{"formula": "monoclinic Pb₆Sn₄S₆Te₃Se", "sg": "Cm", "xc": "PBEsol", "energy of mixing from Pb3Sn2S3Se2 and Pb3Sn2S3Te2 in the R3m structure [meV/atom]": 3.365}